Simulation summary

Within DFT (r2SCAN), Mg11Cu4Zn9 (Cmmm) is found to have an ε_2 at 3 eV excluding the intraband (Drude) term of 6.1 and an ε_2 at 5 eV excluding the intraband (Drude) term of 2.0.